DFT results

HSE06 hybrid DFT gives PdHgRb$_2$F$_6$ [#225] a cell volume (40 atoms) of 704.8 Å³ and a volume per atom of 17.62 Å³. PET-OMat-S (machine-learned potential) predicts that SnFeBaTe$_4$ [#82] has a cell volume (Z = 2) of 525.0 Å³ and a volume per atom of 37.50 Å³. PET-MAD-S 1.6 (machine-learned potential) predicts that PbCdSTe [#156] has a cell volume of 137.5 Å³ and a number of atoms in the cell of 4. EAM (force field) predicts that Ni$_3$Ta$_2$ [#129] (remark: doubtful: it relaxed to a cell whose proportions differ from the given one's by over 8%) has a cell volume (Z = 2) of 132.9 Å³ and a volume per atom of 13.29 Å³. r2SCAN meta-GGA predicts that ordered TiGe$_{0.25}$Si$_{1.75}$ [#5] has a cell volume of 341.1 Å³, a number of atoms in the cell of 24 and a volume per atom of 14.21 Å³. r2SCAN meta-GGA predicts that Sc2PtSn [P4/mmm] has a cell volume (Z = 1) of 81.16 Å³ and a volume per atom of 20.29 Å³. DFT (PBEsol) predicts that Mn$_3$N$_2$ (manganese(II) nitride) [#139] (remark: not the ground state) has a cell volume of 92.77 Å³ and a number of atoms in the cell of 10. DFT (PBEsol) predicts that NiFe$_2$Mn [#12] (remark: doubtful) has a cell volume of 82.92 Å³ and a number of atoms in the cell of 8.